First-principles data

BaMg$_{2}$F$_{6}$ (P4/mmm, #123); DFT (r2SCAN); bulk modulus K: 80 GPa
CaBi$_{2}$SnO$_{8}$ (Cmmm, #65); DFT (r2SCAN); B/G: 2.20; compressional wave velocity: 5.68 km/s; v$_{t}$: 3.02 km/s; Debye-averaged speed of sound: 3.38 km/s; Debye characteristic temperature: 422 K; κ$_{ph}$,min: 1.1 W m-1 K-1
epsilon-GaSe, hole transport; HSE06 with spin–orbit coupling; maximum power factor per unit relaxation time (PF/τ) at room temperature: 5.2 ×10¹⁰ W/(m K² s); maximum power factor per unit relaxation time (PF/τ) at 600 K: 13 ×10¹⁰ W/(m K² s); maximum power factor per unit relaxation time (PF/τ) at 900 K: 21 ×10¹⁰ W/(m K² s)
CdGaON (Pca2$_{1}$, #29); DFT (r2SCAN); mass per unit volume: 6.56 g/cc; energy above the lowest-energy combination of other phases: 51 meV/atom; cohesive energy per atom: 3.82 eV per atom
Ca$_{4}$P$_{2}$O(001) with a PtS(101) overlayer; r²SCAN+rVV10 with HSE06 band edges; band offset VBM(PtS) − VBM(Ca$_{4}$P$_{2}$O): 0.28 eV; band offset CBM(PtS) − CBM(Ca$_{4}$P$_{2}$O): -0.19 eV
Bi2SnSe4 (R-3m); r²SCAN+rVV10; enthalpy of formation: -0.44 eV per atom
CaAl$_{2}$SiN$_{4}$ (Pmn2$_{1}$, #31), at 600 K; DFT (r2SCAN); lattice component of thermal conductivity (κ$_{l}$): 14 W m-1 K-1; lattice contribution to thermal conductivity in the isotopically pure limit: 14 W m-1 K-1; lattice thermal conductivity at a grain size of 100 nm: 8.6 W m-1 K-1; lattice thermal diffusivity: 4.4 mm²/s; volumetric heat capacity at constant volume: 3.17 MJ/(m³ K); heat-capacity-weighted anharmonic phonon linewidth as a percentage of frequency: 1.2
amorphous Al$_{50}$N$_{50}$, tin-on-aluminum substitution, mean over sites; hybrid DFT (HSE06) (remark: this method failed its lab check in oxides; a learned potential made the glass); effective U for charge state 0: -0.37 eV
FeNi$_{3}$Pt$_{12}$ (P4/mmm, #123); DFT (r2SCAN); Fe-site μ$_{spin}$ magnitude (incl. SOC): 3.53 μ_B; Ni-site μ$_{spin}$ magnitude (incl. SOC): 0.95 μ_B; total spin magnetization with SOC: 9.00 μB per formula unit
LaPdAgSn2 (I-4m2); DFT (r2SCAN); Bader partial charge averaged over La sites: 1.56 e; Bader partial charge averaged over Pd sites: -0.76 e; Bader partial charge averaged over Ag sites: -0.42 e; Bader partial charge averaged over Sn sites: -0.19 e
TaVSi$_{6}$C$_{8}$ (Pm, #6), -3% uniaxial strain along [100]; DFT (PBEsol); N(E) within ~0.4 eV of E$_{F}$: 0.245 states/eV per atom; spin polarization near E$_{F}$: 2.07 %; maximum local spin moment: 0.447 μ_B; E$_{strain}$: 12.67 meV/atom; uniaxial stress (+ tensile, − compressive): -11.84 GPa
ZrPtSi (P6$_{3}$mc, #186); PET-MAD-S 1.6 (machine-learned potential); lowest Γ-point phonon frequency excluding acoustic modes (imaginary reported as negative): 100.7 cm⁻¹